Calculated properties

BaCaSn4 [R-3m] was studied in DFT-r2SCAN, where its magnetic moment per formula unit equals 0.00 μB.
WCo5 [Pm] was studied in DFT-PBEsol (remark: doubtful: it relaxed to a cell whose proportions differ from the given one's by over 8%; another spin order may be lower), where its magnetic moment per formula unit equals 4.93 μB.